First-principles data

[HSE06] rock-salt RbH (Fm-3m): unit-cell volume (8 atoms) = 217.0 Å³
[MACE-MPA-0 (machine-learned potential)] CoRh₄V₄ (I4/mmm, No. 139): unit-cell volume = 242.0 Å³, number of atoms in the cell = 18
[r2SCAN+rVV10] NaCl-type magnesium telluride: unit-cell volume = 208.1 Å³, number of formula units Z = 4
[rVV10] La2GaAl (R3m): unit-cell volume (hexagonal axes) = 330.7 Å³, number of formula units Z = 3
[WC] ordered Sr₂OI₁.₅Br₀.₅ (Cm, No. 8): unit-cell volume = 594.5 Å³, number of atoms in the cell = 20
[r2SCAN] Sn3Ge2Si3 (P3m1): unit-cell volume = 207.7 Å³, number of formula units Z = 1
[r2SCAN] AgCu₂S₂TaTe₂ (P222, No. 16): unit-cell volume (16 atoms) = 410.2 Å³
[LDA] SrCu4Sb2 (R-3m): unit-cell volume (hexagonal axes) = 383.1 Å³, number of formula units Z = 3, volume per atom = 18.24 Å³
[HSE06] MgPbSnSr₃ (Pmc2₁, No. 26): unit-cell volume = 413.0 Å³, number of atoms in the cell = 12
[PBEsol] Cd₄HgSe₂Te₄Zn (P3m1, No. 156): unit-cell volume (12 atoms) = 372.1 Å³
[r2SCAN] LiBiS2 (Fdd2): unit-cell volume (Z = 8) = 693.4 Å³, volume per atom = 21.67 Å³
[r2SCAN+rVV10] Ag12Zn11In12WSe36 (Cm): unit-cell volume = 3727 Å³, number of formula units Z = 2
[r2SCAN] Cd₂S₃SeZn₂ (P3m1, No. 156): unit-cell volume = 185.2 Å³, number of formula units Z = 1, volume per atom = 23.15 Å³
[PET-OMAD-S (machine-learned potential)] Sn4STe3 (R-3m): unit-cell volume (hexagonal axes) = 694.5 Å³, number of formula units Z = 3
[r2SCAN] F₆ScTl (R-3, No. 148) (remark: doubtful: two programs disagree under PBEsol): unit-cell volume (hexagonal axes) = 367.4 Å³, number of atoms in the cell = 24
[r2SCAN] AsCuNa₂ (Cmcm, No. 63): unit-cell volume = 331.0 Å³, number of formula units Z = 4
[RPBE] Ag₃Br₂Cl (P-3m1, No. 164): unit-cell volume (6 atoms) = 156.4 Å³
[PET-OMat-S (machine-learned potential)] BiInSe₃ (P2₁/m, No. 11): unit-cell volume (Z = 2) = 294.6 Å³, volume per atom = 29.46 Å³
[LC-ωPBE] Be₃Hg₂Se₆Zn (P3m1, No. 156): unit-cell volume = 252.4 Å³, number of atoms in the cell = 12, volume per atom = 21.04 Å³
[HSE06] CaGeO3 (C2/c): unit-cell volume = 858.0 Å³, number of atoms in the cell = 60
[r2SCAN+U+rVV10] NiSb3O6 (P42): unit-cell volume (80 atoms) = 1243 Å³
[r2SCAN+rVV10] boron nitride (BN) (P-6m2, No. 187): unit-cell volume (4 atoms) = 35.11 Å³
[r2SCAN] neodymium tantalate (NdTaO₄) (P2₁/c, No. 14): unit-cell volume (Z = 4) = 330.5 Å³
[r2SCAN] CoSn₃Y₂ (Cm, No. 8): unit-cell volume = 277.8 Å³, number of atoms in the cell = 12
[PBEsol] AgAuGa₂S₄ (P222₁, No. 17): unit-cell volume = 332.8 Å³, number of atoms in the cell = 16
[r2SCAN] As₅O₁₄Y (Pnma, No. 62): unit-cell volume = 1149 Å³, number of atoms in the cell = 80
[PET-OMAD-S (machine-learned potential)] Ge₂Te₇Y₂ (C2/m, No. 12): unit-cell volume (22 atoms) = 755.6 Å³
[HSE06] InMn₂O₁₀Si₂Sm (C2, No. 5): unit-cell volume = 364.5 Å³, number of formula units Z = 2, volume per atom = 11.39 Å³
[vdW-DF-cx] TiSSe (P3m1): unit-cell volume (3 atoms) = 59.09 Å³
[r2SCAN] O₇Sc₃Ta (Amm2, No. 38): unit-cell volume (44 atoms) = 510.4 Å³, volume per atom = 11.60 Å³
[LDA] Sb2S3 (R-3m): unit-cell volume (hexagonal axes, 15 atoms) = 341.2 Å³
[r2SCAN] WRhPt (Imm2): unit-cell volume (6 atoms) = 88.38 Å³, volume per atom = 14.73 Å³